Simulation summary

PET-OMat-S (machine-learned potential) gives the (1 1 0) facet of HfNi2Te3 (No. 12) (11.2 Å thick film) a surface energy σ of 0.42 J/m2.
hybrid DFT (HSE06) gives the (1 1 0) facet of Cs2F6FeK double perovskite (outermost layer 2 F, subsurface Cs2KFeF2, from the bulk band edges) a CBM depth below vacuum of 2.88 eV.
r2SCAN+rVV10 predicts that a VRh3 (100) (Pm-3m)/AlAs (100) (F-43m) junction has a minimum distance across the interface d_min of 2.47 Å and an interface dipole Δ of -0.96 eV.
HSEsol predicts that Br4Cs2F2KMo (No. 139) has a max. Γ phonon freq. (computed cell) of 508.3 cm^-1 and a highest spin magnetic moment among all atomic sites of 1.839 μ_B.